According to PBE, Ta2MoB6 (R-3m) has a N(E) within ~0.4 eV of EF of 0.393 states/eV per atom.
At the PET-MAD-S 1.6 (machine-learned potential) level, trigonal HfZr2CN2 (P3m1) (remark: without LO-TO splitting) shows a highest phonon wavenumber at q = 0 (without LO–TO splitting) of 566 1/cm.
At the an independent-particle absorption spectrum (r²SCAN+rVV10, shifted to HSE06's gap) level, tetragonal Zr2FeNiSb2 (I-42d) (gap: HSE06, wavelength: 589, thickness: 500) shows a computed energy of the absorption threshold above the fundamental gap of 0.77 eV, a variation of the optical absorption onset with polarisation of 0.07 eV, an α(589 nm) of 17.71 per μm, a maximum theoretical power conversion efficiency (PCE) of a solar absorber layer 500 nm thick of 13.2 %, a 589 nm refractive index of 5.82 and an optical anisotropy Δn (589 nm) of 0.425.
At the r²SCAN level, a (10-10)-oriented trigonal ordered CuIn0.5Al0.5O2 surface (P-3m1) (thickness t = 5.3 Å) shows a mean distance to the closest neighbouring atom of 1.866 angstrom, a slab thickness between the outermost nuclei of 4.849 angstrom and a shortest nearest-neighbor distance of 1.829 angstrom.
According to PBEsol, K7NaS4 (P-43m) has a total (electronic + ionic) dielectric constant of 7.1.
According to r²SCAN+U, Li2Mn9O16 (P-4) has a formation energy from the elements of -1.98 eV atom⁻¹.
According to r²SCAN+rVV10, K2SnBi2 (Ibam) has a formation energy from the elements of -0.36 eV atom⁻¹.
At the r²SCAN level, tetragonal Tc2Al5 (P4/mbm) shows a formation energy from the elements of -0.30 eV atom⁻¹.